Simulation summary

TaVRu2 (P4/mmm)
functional: PBE
volume of the unit cell (4 atoms): 59.12 Å³

Ta6AlSi (Pm-3, cubic)
functional: PBE
cell volume: 137.8 Å³
number of atoms in the cell: 8

Ag2GaAlSe4 (I-42m, tetragonal)
functional: HSE06
cell volume (16 atoms): 398.7 Å³
volume per atom: 24.92 Å³

Re2O2BrCl3 (C2)
functional: r2SCAN+rVV10
unit cell volume: 309.4 Å³
number of atoms in the cell: 16

wurtzite CuI
functional: GFN1-xTB (tight binding)
cell volume: 118.9 Å³
number of formula units Z: 2

Nb3VS8 (P-6m2, hexagonal)
functional: r2SCAN+D3(BJ)
cell volume V (Z = 1): 227.2 Å³

SrZrSe3 (R-3, rhombohedral)
functional: r2SCAN+rVV10
volume of the unit cell (hexagonal axes): 863.7 Å³
number of formula units Z: 6

GeSi5 (R32)
functional: r²SCAN
conventional cell volume (hexagonal axes): 737.8 Å³
number of formula units Z: 6

Al8P3As5 (P2)
functional: GFN1-xTB (tight binding)
unit cell volume: 343.8 Å³
number of atoms in the cell: 16
volume per atom: 21.49 Å³

BeCdHgS3 (P3m1, trigonal)
functional: MACE-MPA-0 (machine-learned potential)
unit-cell volume: 134.1 Å³
number of atoms in the cell: 6

RhRu2O6 (P42/mnm, tetragonal)
functional: r²SCAN
unit cell volume: 187.7 Å³
number of atoms in the cell: 18

Co2B3 (P63/mmc, hexagonal)
functional: r²SCAN
unit cell volume (10 atoms): 79.37 Å³

Ga4Al2P5N (C2, monoclinic)
functional: PET-OMAD-S+D3(BJ) (machine-learned potential)
volume of the conventional unit cell (24 atoms): 427.4 Å³
volume per atom: 17.81 Å³

RbKHfCl6 (I-4, tetragonal)
functional: LAK
volume of the unit cell: 503.6 Å³
number of atoms in the cell: 18
volume per atom: 27.98 Å³

β-CsBiS2
functional: CHGNet 0.3.0+D3(BJ) (machine-learned potential)
unit cell volume: 513.7 Å³
number of formula units Z: 4

MgBi2O (Pmna)
functional: r²SCAN
unit cell volume: 532.3 Å³
number of formula units Z: 6

B2CS (R3m, rhombohedral)
functional: LDA
cell volume (hexagonal axes, Z = 3): 106.1 Å³

cubic perovskite KMgF3
functional: PET-MAD-S 1.6 (machine-learned potential)
unit cell volume (5 atoms): 62.82 Å³

K4La3PaS8 (R-3m)
functional: r2SCAN+rVV10
unit-cell volume (hexagonal axes, 48 atoms): 1344 Å³
volume per atom: 28.01 Å³

Y3PdAg2 (P-3m1, trigonal)
functional: r²SCAN
conventional cell volume: 137.7 Å³
number of atoms in the cell: 6
volume per atom: 22.96 Å³

Be36(CPN)(CN2)35 (Fmm2, orthorhombic)
functional: r²SCAN
cell volume (Z = 4): 5518 Å³
volume per atom: 9.580 Å³

BaHfTe3 (P63/mmc, hexagonal)
functional: HSEsol
volume of the unit cell: 336.7 Å³
number of atoms in the cell: 10

Pb2Sn2S3Se (R3m, rhombohedral)
functional: PBE
unit cell volume (hexagonal axes): 643.4 Å³
number of formula units Z: 3

Mn2CoRu (Imm2, orthorhombic)
functional: r²SCAN
unit-cell volume: 104.0 Å³
number of atoms in the cell: 8

ScBi3Se4Te2 (Cm, monoclinic)
functional: r2SCAN+D3(BJ)
unit-cell volume: 600.2 Å³
number of formula units Z: 2

Mn3IrC (Pm-3m, cubic)
functional: r²SCAN
conventional cell volume: 60.00 Å³
number of atoms in the cell: 5

Ba2Cr5S10 (P-1, triclinic)
functional: r²SCAN
unit cell volume: 687.5 Å³
number of atoms in the cell: 34

Li4Pd5O12 (C2/c)
functional: r²SCAN
unit cell volume: 904.7 Å³
number of formula units Z: 4

NaCu3Sn2O6 (C2/m, monoclinic)
functional: r²SCAN
cell volume V (Z = 2): 316.1 Å³

TmPd2In (Fm-3m, cubic)
functional: PBE
volume of the unit cell: 306.6 Å³
number of atoms in the cell: 16
volume per atom: 19.16 Å³

SrMg5Ir2 (Immm, orthorhombic)
functional: r²SCAN
unit cell volume: 353.8 Å³
number of formula units Z: 2
volume per atom: 22.11 Å³

Ba3SbBO3 (P63/mmc, hexagonal)
functional: r2SCAN+rVV10
unit-cell volume: 390.7 Å³
number of formula units Z: 2